Simulation summary

hexagonal AuSn (101̄1) on top of tetragonal BaHfN₂ (001) by r2SCAN+rVV10 => shortest nearest-neighbour distance across the interface 2.02 Å
PbFCl-type NdSF by r²SCAN => ratio of bulk to shear moduli (K/G) 1.96, compressional wave velocity 5.48 km/s, transverse speed of sound 3.02 km/s, Debye velocity 3.36 km/s, Debye characteristic temperature 382 K, minimum lattice thermal conductivity κ_min 0.93 W/(m·K)